Simulation summary

1. CsI (cesium iodide) (Fm-3m): DFT-PBE volume of the conventional unit cell 486.4 Å³, number of atoms in the cell 8
2. Al2Cu (I4/mmm): DFT-PBEsol volume of the conventional unit cell 85.66 Å³, number of formula units Z 2